* BaAgAuGeSe4 (C2): HSE06+SOC undoped conductivity over relaxation time (600 K) 0.0010 ×10¹⁸ per Ω m s, undoped conductivity over relaxation time (900 K) 0.026 ×10¹⁸ per Ω m s